{"formula": "Ag1 Co1 Ti2", "sg": "I4/mmm, tetragonal", "xc": "PET-OMat-S (machine-learned potential)", "unit cell volume (16 atoms) [Å³]": 247.0}
{"formula": "LaPd2Rh2Hg", "sg": "Imm2", "xc": "PBEsol", "unit cell volume [Å³]": 213.5, "number of formula units Z": 2}
{"formula": "Au2 Cu1 Ga2 La1", "sg": "P-3m1, trigonal", "xc": "r2SCAN", "unit-cell volume [Å³]": 118.5, "number of atoms in the cell": 6, "volume per atom [Å³]": 19.75}
{"formula": "cubic cesium trichlorostannate", "xc": "vdW-DF-cx", "cell volume (Z = 1) [Å³]": 169.5, "volume per atom [Å³]": 33.90}
{"formula": "AgCuZnGeTe4", "sg": "I-4", "xc": "r2SCAN", "unit cell volume [Å³]": 460.8, "number of atoms in the cell": 16, "volume per atom [Å³]": 28.80}
{"formula": "La2Pd2Al3", "sg": "C2/m", "xc": "r2SCAN", "volume of the unit cell (Z = 2) [Å³]": 302.5}
{"formula": "Sn3TeS3Se2", "sg": "Cm", "xc": "HSE06+D3(BJ)", "unit cell volume (Z = 2) [Å³]": 434.4}
{"formula": "Cd1 Cs1 Lu1 Te3", "sg": "Cmcm, orthorhombic", "xc": "r2SCAN", "unit-cell volume (Z = 4) [Å³]": 900.7}
{"formula": "Ca4 H12 Mg1 Ni3", "sg": "Im-3m, cubic", "xc": "r2SCAN", "cell volume V (40 atoms) [Å³]": 369.6}
{"formula": "GeTe2", "sg": "P-3m1", "xc": "LDA", "cell volume V [Å³]": 80.07, "number of atoms in the cell": 3}
{"formula": "Cd2 In1 Li1 Te4", "sg": "I-42m, tetragonal", "xc": "r2SCAN+rVV10", "unit-cell volume [Å³]": 537.4, "number of atoms in the cell": 16}
{"formula": "Fe4 Ni3 Pt1", "sg": "C2/m, monoclinic", "xc": "SevenNet-0 (machine-learned potential)", "volume of the conventional unit cell [Å³]": 188.7, "number of formula units Z": 2}
{"formula": "Al3 B1 N4", "sg": "P-43m, cubic", "xc": "r2SCAN", "volume of the conventional unit cell [Å³]": 74.02, "number of formula units Z": 1}
{"formula": "Ag1 In5 S4 Se4", "sg": "P-42m, tetragonal", "xc": "r2SCAN", "unit cell volume [Å³]": 386.2, "number of formula units Z": 1}
{"formula": "Pb4 S6 Se1 Sn3", "sg": "Cm, monoclinic", "xc": "N12", "unit cell volume (28 atoms) [Å³]": 728.0}
{"formula": "W3Mo2", "sg": "I4/mmm", "xc": "EAM (force field)", "unit cell volume (10 atoms) [Å³]": 158.3}
{"formula": "Cr1 Mn3 Ti1 Zr1", "sg": "P63mc, hexagonal", "xc": "r2SCAN", "volume of the conventional unit cell [Å³]": 185.4, "number of atoms in the cell": 12}
{"formula": "Ca2SSe", "sg": "P-6m2", "xc": "PET-OMAD-S (machine-learned potential)", "unit cell volume [Å³]": 116.7, "number of formula units Z": 1, "volume per atom [Å³]": 29.16}
{"formula": "ordered Sn0.5Ge0.5Se2", "sg": "C2, monoclinic", "xc": "PBE+D3(BJ)", "cell volume (48 atoms) [Å³]": 1142, "volume per atom [Å³]": 23.79}
{"formula": "copper chromium disulfide (CuCrS2)", "sg": "P63mc, hexagonal", "xc": "HSE06", "unit cell volume (Z = 2) [Å³]": 132.4}
{"formula": "Ba3 O7 Sc2", "sg": "I4/mmm, tetragonal", "xc": "r2SCAN", "volume of the unit cell [Å³]": 377.2, "number of atoms in the cell": 24}
{"formula": "Cd3Hg4SSe6", "sg": "Cm", "xc": "r2SCAN", "unit cell volume [Å³]": 807.0, "number of atoms in the cell": 28}
{"formula": "Pd3 Sc4", "sg": "I4/mmm, tetragonal", "xc": "r2SCAN", "cell volume [Å³]": 264.0, "number of atoms in the cell": 14}
{"formula": "titanium diphosphide (TiP2)", "sg": "P6/mmm, hexagonal", "xc": "PBEsol", "conventional cell volume [Å³]": 42.20, "number of atoms in the cell": 3}